First-principles data

compound & symmetry & system & functional & mean relative phonon linewidth at 300 K (BTE, r2SCAN+U) [%] & wave-like tunneling fraction of the lattice thermal conductivity at 300 K from the Boltzmann transport equation with r2SCAN+U [%] \\
\hline
O$_4$SiV$_2$ & Fd$\bar{3}$m, cubic & temperature: 300 & Boltzmann equation in r²SCAN+U & 0.70 & 1.66 \\